DFT results

Nitrogen on the tellurium site (N(Te)) in BaYCuTe2Se (space group Cmcm) (at the defect's most favorable μ limit) was studied in r2SCAN+rVV10 with HSE06 band edges (remark: further charges may be stable), where its formation energy at the VBM for charge state 0 equals 3.25 eV and its formation energy at the VBM for charge state -1 equals 3.45 eV.
A titanium interstitial (Ti(i)) in Li2Ti6O13 (lithium hexatitanate) (space group C2/m) (at the defect's most favorable μ limit) was studied in r2SCAN with HSE06 band edges (remark: further charges may be stable), where its formation energy at the VBM for charge state +2 equals -4.97 eV and its formation energy at the VBM for charge state +1 equals -0.48 eV.
An oxygen-site vacancy (V(O)) in Ba3ZnNb2O9 (barium zinc niobium oxide) (space group P-3m1) (Wyckoff position 6i (0.17, 0.83, 0.68), at the chemical potential limit that most favours the defect) was studied in r2SCAN with HSE06 band edges (remark: further charges may be stable), where its formation energy at the VBM for charge state +2 equals -5.16 eV, its formation energy at the VBM for charge state +1 equals -1.53 eV and its formation energy at the VBM for charge state 0 equals 2.27 eV.
Within r2SCAN with HSE06 band edges, F on O's site in Cu3POSe3 (space group Cm) (in the growth that favours it most) is found to have a formation energy at the VBM for charge state -1 of 1.08 eV.
Within r2SCAN with HSE06 band edges, a silver-on-magnesium antisite defect (Ag(Mg)) in AgMg2InS4 (space group I-42m) (at the defect's most favorable μ limit) is found to have a formation energy at the VBM for charge state 0 of 0.69 eV and a formation energy at the VBM for charge state -1 of 1.83 eV.
Neodymium on the tellurium site (Nd(Te)) in MgTe2O5 (space group Pbcn) (at the defect's most favorable μ limit) was studied in r2SCAN with HSE06 band edges (remark: further charges may be stable), where its formation energy at the VBM for charge state +1 equals 3.16 eV, its formation energy at the VBM for charge state 0 equals 2.73 eV and its formation energy at the VBM for charge state -1 equals 3.55 eV.
Within r2SCAN with HSE06 band edges, a gallium-on-lutetium antisite defect (Ga(Lu)) in LuGG garnet (at the defect's most favorable μ limit) (remark: further charges may be stable) is found to have a formation energy at the VBM for charge state +1 of 0.75 eV, a formation energy at the VBM for charge state 0 of 1.75 eV, a formation energy at the VBM for charge state -1 of 6.53 eV and a formation energy at the VBM for charge state -2 of 11.03 eV.
Within r2SCAN with HSE06 band edges, S on O's site in La4Si2O7S3 (space group I41/amd) (site 8e at 0 0.25 0.14, in the growth that favours it most) is found to have a formation energy at the VBM for charge state 0 of 1.31 eV, a formation energy at the VBM for charge state -1 of 5.38 eV and a formation energy at the VBM for charge state -2 of 8.57 eV.